Calculations on monoclinic BiSeTe [C2/m] with r2SCAN+rVV10 shifted to the HSE06 gap yield a RI (long-wavelength limit) of 4.25, an electronic contribution to the dielectric constant of 18.1, a real refractive index (589 nm) of 4.86, a Δn (long-wavelength limit) of 0.527, a birefringence Δn at 589 nm of 0.354 and a direct absorption edge (α = 1 μm⁻¹) of 0.75 eV.

With r2SCAN shifted to the HSE06 gap, we obtain for orthorhombic BaO3Sn2 [Pnna] a RI (long-wavelength limit) of 2.33, an electronic contribution to the dielectric constant of 5.41, a real refractive index (589 nm) of 2.70, a Δn (long-wavelength limit) of 0.057, a birefringence Δn at 589 nm of 0.225 and a direct absorption edge (α = 1 μm⁻¹) of 1.96 eV.